We ran GGA-PBEsol on cubic ordered Na0.5Li1.5Te (Pn-3m) and found that its birefringence (extraordinary less ordinary index) is 0.000. When tetragonal WMoSr2O8 (I-4) is calculated with GGA-PBEsol, the birefringence (extraordinary less ordinary index) is 0.013. We ran GGA-PBEsol on rock-salt BaS (Fm-3m) (under 1 GPa) and found that its birefringence (extraordinary less ordinary index) is 0.000. When rhombohedral SnTiCd2O6 (R3) is calculated with GGA-PBEsol, the birefringence (extraordinary less ordinary index) is -0.139.